Simulation summary

Calculations on FeGaMo₂N in P4/mmm with r²SCAN yield a mean interband ε2 from 800 to 2500 nm of 37.

Calculations on Ag₆CuPd₂ in C2/m with r²SCAN yield a mean interband ε2 from 800 to 2500 nm of 13.

Calculations on Ag₂Al₂S₃Te in C2 with r2SCAN+D4 yield a mean electron mass of 0.23 m_e.

With rVV10, we obtain for HfS₃Se₃Sn₂ in P3m1 (remark: without LO-TO splitting) a top optical phonon of 306 cm-1.

With r²SCAN, we obtain for EuPdTl2 in Cmcm an interband ε2 (3 eV) of 12 and an interband ε2 (5 eV) of 4.5.

With r2SCAN+rVV10, we obtain for Br₈Na₆Pb in Fm-3m a shear modulus of 12.0 GPa, a Young's modulus of 30.0 GPa, a Poisson ratio of 0.25, a density of 3.92 g/cm³, a hydrostatic bulk modulus of 20.1 GPa and a universal anisotropy index of 0.42.

With r2SCAN+D3(BJ), we obtain for Ag₂BeS₄Ti in I-42m a lowest optical phonon at the zone centre (negative if imaginary) of 47.22 cm⁻¹, a mean electronic relative permittivity of 7.655 and a long-wavelength refractive index (mean over directions) of 2.767.

Calculations on Ag2Sn2SiGeSe8 in C2 (-1% biaxial strain in the (010) plane) with GGA-PBEsol yield a density of states within about 0.4 eV of the Fermi level of 0.357 states/eV per atom, an energy relative to the unstrained cell of 0.224 meV/atom and a mean in-plane stress, positive in tension of -0.137 GPa.

Calculations on Zr2ON2 in P1 with r2SCAN shifted to the HSE06 gap yield a refractive index at 589 nm (at 37° from c) of 2.68, a refractive index at 589 nm (at 45° from a) of 2.68 and a refractive index at 589 nm (at 37° from b) of 2.70.

With r2SCAN + SOC, we obtain for InAlSb2 in R3m (remark: The undoped crystal's own electrons and holes change the coefficient by 10 μV/K or more up to 10¹⁸ per cm³ at 900 K, and the second set's often at heavier doping and lower temperature too. Those values hang on the gap, and on giving electrons and holes the same relaxation time. r2SCAN usually makes a gap too narrow. HSE06 gives these bands a gap of 0.91 eV) a undoped carriers of each sign (600 K) of 1.3e+16 per cm³ and a undoped carriers of each sign (900 K) of 3.5e+17 per cm³.

Calculations on a STi(110) slab in I4₁md (film thickness 11.3 Å) with r2SCAN+D3(BJ)-ATM yield a surface electron affinity of 3.08 eV.

With r2SCAN+rVV10, we obtain for hexagonal MoSe₂(0001) deposited on orthorhombic LaGaO₃(110) a work of separation of 0.38 J/m², a shortest distance across of 3.16 Å and an interface dipole of 0.04 eV.

Calculations on a strontium-on-silver antisite in AgPSr in P6₃/mmc (growth conditions giving the lowest defect formation energy) with r2SCAN with HSE06 band edges yield a formation energy with Fermi level at valence band top (charge +1) of 1.55 eV and a formation energy with Fermi level at valence band top (charge 0) of 2.44 eV.

Calculations on an ordered Sr₁.₅Ca₀.₅Ge(010) slab in Ibam (top layer Sr, then Ge) with r²SCAN yield an outer atoms move out from slab middle (Sr) of -0.15 Å.

With r²SCAN, we obtain for a self-trapped hole (STH) in Al₄BaS₇ in Pmn2₁ a trapping energy of 0.49 eV, a level above valence band of 1.19 eV, a distortion energy of 0.70 eV and a hopping barrier of 0.21 eV.

Calculations on F₁₂PdSb₂ in P-1 with r2SCAN+rVV10 yield a highest phonon frequency of 718 cm-1, a highest longitudinal phonon frequency at gamma of 718 cm-1, a mean phonon frequency of 306 cm-1, a Debye temperature of the mean phonon frequency of 586 K, a widest phonon gap of 50 cm-1 and a zero point energy of 56.8 meV/atom.